{"compound": "Zr2NbWN4", "space_group": "C2/m, #12", "method": "PBEsol+DMFT", "Sommerfeld coefficient [mJ/(mol K²)]": 6.032}